Calculated properties

Q: What does PET-OMat-S (machine-learned potential) give for the copper gallium aluminum oxide Cu$_2$GaAlO$_4$ [C2/m]?
A: The unit cell volume is 172.8 Å³, the number of atoms in the cell is 16 and the volume per atom is 10.80 Å³.

Task: estimate the GGA-PBEsol result for KSCN (potassium thiocyanate) [Ima2].
Answer: unit cell volume (Z = 4) 347.5 Å³